[r2SCAN meta-GGA] LaNiRuAs2 (P4/nmm, No. 129): unscreened intraband plasma energy = 3.58 eV, minimum unscreened plasma energy over polarizations = 2.75 eV, lowest plasmon energy ħω_pl = 16.74 eV, percentage of solar radiation absorbed by an opaque slab = 49 %, visible transmittance T_vis at a film thickness of 10 nm = 26 %, bandwidth of hyperbolic dispersion = 0.00 eV
[DFT-LDA] Mg2Ag4SnGeSe8 (C2, No. 5) (remark: doubtful: it includes the strain energy of another functional's geometry): mixing energy relative to MgAg2GeSe4 and MgAg2SnSe4 in the I-4 structure = 2.107 meV per atom
[HSE06 + SOC] BaMgBiF (P4/nmm, No. 129): undoped electrical conductivity over relaxation time along the a axis at 600 K = 0.0010 ×10¹⁸ per Ω m s, undoped electrical conductivity over relaxation time along the a axis at 900 K = 0.032 ×10¹⁸ per Ω m s, conductivity-to-relaxation-time ratio (undoped, c direction, 600 K) = 0.00015 ×10¹⁸ per Ω m s, conductivity-to-relaxation-time ratio (undoped, c direction, 900 K) = 0.0052 ×10¹⁸ per Ω m s
[HSE06 hybrid DFT] RbScCr2O8 (C2/m, No. 12): electronic dielectric constant = 3.03, n = 1.74, birefringence Δn = 0.125, electronic zero-frequency reflectivity R(0) = 0.073, electronic dipole polarizability = 19.7 Å³ per formula unit
[r2SCAN meta-GGA] Mg2Co5SiB2 (P4/mbm, No. 127): magnesium electric field gradient (Vzz) = 0.77 ×10²¹ V/m², asymmetry parameter η of the Mg EFG tensor = 0.59, magnitude of CQ(Mg) = 3.70 MHz, highest-frequency Mg NQR line = 1.05 MHz, silicon electric field gradient (Vzz) = 3.06 ×10²¹ V/m², asymmetry parameter η of the Si EFG tensor = 0.00
[HSE06 hybrid DFT] CuMg2GaS4 (I-42m, No. 121), Mg_{Ga} (remark: further charges may be stable): (0/-) defect level above the top of the valence band = 0.50 eV, (0/-) defect level below the bottom of the conduction band = 2.46 eV
[r2SCAN+rVV10 with HSE06 band edges] molybdenum ditelluride/gallium telluride vdW heterojunction: electron barrier from GaTe into MoTe2 = -0.185 eV
[r2SCAN+rVV10] CrNbS5 (P21/m, No. 11): Cr 3d PDOS at EF (states/eV/Cr atom) = 0.42, Nb 4d PDOS at EF (states/eV/Nb atom) = 0.46, S 3p PDOS at EF (states/eV/S atom) = 0.16